Calculated properties

| formula | symmetry | method | remark | result |
|---|---|---|---|---|
| La6Au2Al | Immm | DFT-r2SCAN | - | conventional cell volume 1144 Å³; number of atoms in the cell 36 |
| Hf2RuZn | P4/mmm | DFT-HSE06 | - | cell volume V (4 atoms) 69.86 Å³ |
| Na2HgTe | Fm-3m | rMS-RPBEl | - | volume of the conventional unit cell 470.3 Å³; number of formula units Z 4 |
| ZrSn3S2Se6 | P3m1 | PBE+D3(BJ) | - | unit-cell volume 295.2 Å³; number of atoms in the cell 12 |
| Y3PdAg2 | P4/mmm | DFT-r2SCAN | - | volume of the conventional unit cell 138.0 Å³; number of formula units Z 1 |
| RbAgFeF6 | Pnma | r²SCAN+U | - | unit cell volume 555.1 Å³; number of atoms in the cell 36 |
| Cd2Zn2SnGe3O12 | R3 | DFT-PBEsol | - | unit cell volume (hexagonal axes, 60 atoms) 662.7 Å³; volume per atom 11.05 Å³ |
| Ba3As3P3N8O6 | P1 | DFT-PBEsol | doubtful: the cell isn't fully relaxed | volume of the unit cell (23 atoms) 318.2 Å³; volume per atom 13.83 Å³ |
| In4NAs3 | Pmm2 | DFT-HSE06 | - | cell volume (8 atoms) 196.6 Å³; volume per atom 24.57 Å³ |
| MoReSe4 | P-6m2 | rev-vdW-DF2 | - | unit cell volume (Z = 1) 121.7 Å³; volume per atom 20.28 Å³ |
| ferric fluoride | Im-3 | r²SCAN+U | - | cell volume V (Z = 8) 428.2 Å³; volume per atom 13.38 Å³ |
| SrPtZn2Ga | Imm2 | DFT-HSE06 | - | volume of the conventional unit cell 206.9 Å³; number of formula units Z 2 |
| Ir8Pt | I4/mmm | PET-OMat-S (machine-learned potential) | - | volume of the unit cell (18 atoms) 263.4 Å³; volume per atom 14.63 Å³ |
| YGa2AlN4 | I-4m2 | DFT-PBE | - | unit cell volume (16 atoms) 177.1 Å³ |
| La3AgO6 | P2/m | DFT-PBEsol | - | unit cell volume (10 atoms) 150.6 Å³ |
| lanthanum oxytelluride | I4/mmm | r²SCAN+rVV10 | - | volume of the conventional unit cell 221.2 Å³; number of atoms in the cell 10; volume per atom 22.12 Å³ |
| MgZn4Al2 | C2/m | DFT-r2SCAN | - | unit cell volume 224.3 Å³; number of atoms in the cell 14 |
| BaPb2Sn3O9 | P4/mmm | DFT-PBE | - | conventional cell volume (Z = 1) 212.1 Å³ |
| LaSc2Al3 | P4/mmm | DFT-r2SCAN | - | unit cell volume (6 atoms) 131.1 Å³; volume per atom 21.85 Å³ |
| SnSi7 | R3 | DFT-PBEsol | - | unit cell volume (hexagonal axes) 462.8 Å³; number of formula units Z 3; volume per atom 19.28 Å³ |
| Li2AgIn | F-43m | DFT-r2SCAN | - | unit cell volume (16 atoms) 281.1 Å³ |
| ZnCd4SeTe4 | Imm2 | DFT-HSE06 | - | unit cell volume 653.2 Å³; number of atoms in the cell 20 |
| CaPd4Ga2Al | R-3m | DFT-PBEsol | - | unit cell volume (hexagonal axes, Z = 3) 394.7 Å³ |
| K8Na7MoC16 | Pm | DFT-r2SCAN | - | volume of the unit cell (32 atoms) 587.8 Å³ |
| V5Mo | P-3m1 | DFT-r2SCAN | - | unit cell volume 81.69 Å³; number of formula units Z 1; volume per atom 13.61 Å³ |
| ZrSi7C8 | P3m1 | DFT (LDA) | - | unit cell volume (Z = 1) 172.8 Å³; volume per atom 10.80 Å³ |
| Mg4ZnO5 | C2/m | DFT-HSE06 | - | cell volume (20 atoms) 187.4 Å³ |
| Cs2PtH6 | Fm-3m | DFT-r2SCAN | - | unit-cell volume (Z = 4) 723.6 Å³ |
| RhCuAl2 | P4/mmm | DFT-r2SCAN | - | unit cell volume (Z = 1) 52.41 Å³ |
| Sb2Sr2CaFe2O8 | I4/mmm | r²SCAN+rVV10 | doubtful | conventional cell volume 419.5 Å³; number of formula units Z 2; volume per atom 13.98 Å³ |
| InScAl2N4 | P-42m | DFT-PBE | - | cell volume V 102.5 Å³; number of atoms in the cell 8 |
| Fe2Co3Sn | P-3m1 | DFT-PBEsol | - | volume of the conventional unit cell (6 atoms) 73.66 Å³ |